compound & symmetry & theory & result & experiment \\
\hline
CaRhAl & Pnma & r2SCAN & energy above the hull (EAH) 75 meV atom⁻¹; cohesive energy 4.41 eV per atom; D(E$_{F}$) 0.48 per eV per atom; band value of the electronic specific heat coefficient 3.39 mJ/(mol K²); density 4.86 g/cm³ & - \\
barium yttrium sulfide (Ba$_{2}$Y$_{2}$S$_{5}$) & P2$_{1}$/m & PET-MAD, harmonic, on a structure that the potential relaxed and DFT didn't & edge ratio ν$_{high}$/ν$_{low}$ of the lowest-lying vibrational band gap predicted by an ML potential (1 for a gapless spectrum) 1; E$_{ZP}$ (ML potential) 31.0 meV atom⁻¹; vibrational contribution to the entropy at T = 298 K (ML potential) 312.3 J/(mol K) & - \\
La$_{2}$RhSn$_{2}$ intermetallic & C2/m & r2SCAN & energy above the hull (EAH) 46 meV atom⁻¹; cohesive energy 4.85 eV per atom; D(E$_{F}$) 0.44 per eV per atom; band value of the electronic specific heat coefficient 5.20 mJ/(mol K²); density 7.25 g/cm³; formation energy per atom including spin-orbit coupling -0.886 eV per atom & - \\
magnesium ferrite (MgFe2O4) & Fd-3m & r2SCAN+U & vibrational entropy at 50 K 3.5 J/(mol K); vibrational entropy at 100 K 19.6 J/(mol K); vibrational entropy at 200 K 67.9 J/(mol K); vibrational entropy at 298 K 114.8 J/(mol K); vibrational entropy at 600 K 219.8 J/(mol K); vibrational entropy at 1000 K 304.5 J/(mol K) & standard entropy = 123.8 J/(mol K) (298 K) \\
Sr$_{2}$Mg$_{5}$Zn$_{4}$ intermetallic & C2/m & r2SCAN & energy above the hull (EAH) 65 meV atom⁻¹; cohesive energy 1.74 eV per atom; D(E$_{F}$) 0.55 per eV per atom; band value of the electronic specific heat coefficient 14.3 mJ/(mol K²); density 3.37 g/cm³ & - \\
MgRu2O6 & P321 & r2SCAN & energy above the hull (EAH) 52 meV atom⁻¹; cohesive energy 4.96 eV per atom; D(E$_{F}$) 0.07 per eV per atom; band value of the electronic specific heat coefficient 1.62 mJ/(mol K²); density 5.87 g/cm³ & - \\
V$_{2}$Co$_{3}$Ga$_{2}$ intermetallic & R-3m & r2SCAN & energy above the hull (EAH) 128 meV atom⁻¹; cohesive energy 4.36 eV per atom; D(E$_{F}$) 0.37 per eV per atom; band value of the electronic specific heat coefficient 6.09 mJ/(mol K²); density 7.76 g/cm³ & - \\
Sr4Ga3Sn & Pmm2 & r2SCAN & energy above the hull (EAH) 60 meV atom⁻¹; cohesive energy 2.94 eV per atom; D(E$_{F}$) 0.59 per eV per atom; band value of the electronic specific heat coefficient 11.04 mJ/(mol K²); density 4.38 g/cm³; formation energy per atom including spin-orbit coupling -0.574 eV per atom & - \\
Nd$_{2}$Ir intermetallic & Pnma & r2SCAN, harmonic, at constant volume & harmonic phonon specific heat C$_{ph}$ at 298 K using the r2SCAN functional 73.5 J/(mol K) & - \\
calcium carbide (CaC$_{18}$) & P-62m & r2SCAN+rVV10 & energy above the hull (EAH) 20 meV atom⁻¹; cohesive energy 7.44 eV per atom; D(E$_{F}$) 0.13 per eV per atom; band value of the electronic specific heat coefficient 6.1 mJ/(mol K²); density 2.41 g/cm³ & - \\
titanium silver silicide (Ti$_{4}$AgSi$_{4}$) & C2/m & r2SCAN & energy above the hull (EAH) 125 meV atom⁻¹; cohesive energy 5.06 eV per atom; D(E$_{F}$) 0.47 per eV per atom; band value of the electronic specific heat coefficient 9.99 mJ/(mol K²); density 4.98 g/cm³ & - \\
Sc6FeP2 & Pmc21 & r2SCAN & energy above the hull (EAH) 57 meV atom⁻¹; cohesive energy 4.72 eV per atom; D(E$_{F}$) 0.58 per eV per atom; band value of the electronic specific heat coefficient 12.24 mJ/(mol K²); density 3.75 g/cm³ & - \\